Simulation summary

formula, space group, case, method, result
Tb2Ti2O5S2, I4/mmm, at 300 K, r2SCAN meta-GGA, "a-axis lattice thermal conductivity 8.5 W m-1 K-1; lattice contribution to the b-axis thermal conductivity 8.5 W m-1 K-1; κ_L,c 3.7 W m-1 K-1"
PbBi2F8, C2/m, -, r2SCAN meta-GGA, density-of-states mass of conduction electrons 3.4 m_0; effective conduction band density of states (300 K) 1.6e+20 cm^-3; energy separation to the next conduction band 0.01 eV; hole effective mass m_p* 2.2 m_0; density-of-states mass m_d* for holes 3.3 m_0; effective density of states for holes at T = 300 K 1.5e+20 cm^-3
ordered Hf₀.₅Zr₀.₅NbSi, No. 107, -, r2SCAN meta-GGA, formation energy -0.78 eV per atom
Al2 Ge1 Hf1, No. 119, -, r2SCAN+rVV10, crystal density 7.63 g/cm^3; energy relative to competing phases 66 meV atom⁻¹; cohesive energy 4.92 eV per atom; DOS at the Fermi level 0.21 per eV per atom
Cl2 Ga2 I6 Mn1, No. 12, -, HSE06 hybrid DFT, computed bandgap 3.19 eV
Mg2Pt9Ag, P4/mmm, -, rev-vdW-DF2, DOS within ~0.4 eV of E_F 0.795 states/eV per atom
O8 Ti5, No. 1, -, r2SCAN+U, magnetization M 0.21 μB per atom
As2OS2, P1, "sheet, 2 layers", SevenNet-0+D3(BJ) (machine-learned potential), cleavage energy E_cl 0.38 J m⁻²
C1 Cl1 F1 Y2, No. 156, -, r2SCAN + spin-orbit coupling, spin-orbit-induced spin splitting in the valence band 0.00 meV; SOC-induced conduction-band spin splitting 0.00 meV
Na2 O4 Sc1 Y1, No. 10, -, r2SCAN shifted to the HSE06 gap, long-wavelength refractive index 1.82; high-frequency dielectric constant 3.31; refractive index at 589 nm 1.85; Δn (long-wavelength limit) 0.096; optical anisotropy Δn (589 nm) 0.103; constringence 41
In3 La2 Zn2, No. 63, -, r2SCAN meta-GGA, 5s orbital population per In atom (occupied states) 1.2; In 5s-band center vs. E_F (occupied states) -5.68 eV; 5p orbital population per In atom (occupied states) 2.5; In 5p-band center vs. E_F (occupied states) -1.95 eV
Mg1 Se4 V2, No. 12, -, r2SCAN and PBEsol+U, frequency ω of the strongest infrared-active mode 257 cm^-1; highest infrared intensity among the vibrational modes 546 km/mol; summed IR intensity ΣI_IR 1224 km/mol; highest polar LO phonon frequency 321 cm^-1